Computed values

[r2SCAN+rVV10] HgReO₃ (P4/nmm): total spin moment per formula unit = 0.00 μB
[r2SCAN+rVV10] Mg₃Si₂Te₆ (P3̄1c): total spin moment per formula unit = 0.00 μB
[DFT-HSE06] Rh₇Ni₅ (Pmm2) (remark: another spin order may be lower): net magnetic moment = 8.85 μB per formula unit
[r2SCAN+U+rVV10] Cs2RbMn2F9 (C2) (remark: the magnetic order is undecided): total spin moment = 8.00 μB/formula unit
[DFT-r2SCAN] Ti₂TaAlC₂ (P6₃/mmc): net magnetic moment = 0.00 μB/formula unit
[HSEsol] MgBe2Se3 (Cmc21): net moment = 0.00 μB/formula unit
[r2SCAN+rVV10] LiCoSe2 (I-42d): total magnetic moment = 0.00 μB per formula unit
[r2SCAN+rVV10] KRuI₃ (P6₃/mmc): magnetic moment per formula unit = 0.00 μB
[AM05] Ni₃Cu₃InSn (Pmm2): total magnetic moment = 0.00 μB/formula unit
[PBE+U] Sr₂FeB₆O₁₂ (P1̄) (remark: another spin order may be lower): net moment = 4.0 μB/formula unit
[DFT-r2SCAN] CaPd₉Hg₂ (I4/mmm): total magnetic moment per formula unit = 0.00 μB
[DFT-HSE06] CdNi2O4 (I41/amd) (remark: the magnetic order is undecided): total spin moment = 0.00 μB per formula unit
[DFT-PBEsol] Ti₃SiC₂ (P6₃/mmc): total magnetic moment per formula unit = 0.00 μB
[DFT-r2SCAN] MnFeGa6N8 (P3m1): total spin moment per formula unit = 1.00 μB
[RPBE] EuCdGeS₄ (Ama2) (remark: in its own antiferromagnetic order): net magnetic moment = 0.00 μB per formula unit
[r2SCAN+rVV10] RbLiMnTe₂ (I4̄m2): total magnetic moment = 0.00 μB per formula unit